First-principles data

According to PBEsol, Cs2N2O3S3 (Pm) has a volume of the conventional unit cell of 237.4 Å³ and a number of formula units Z of 1.

At the r2SCAN level, ZrVSb (I4/mmm) shows a cell volume V (12 atoms) of 234.1 Å³.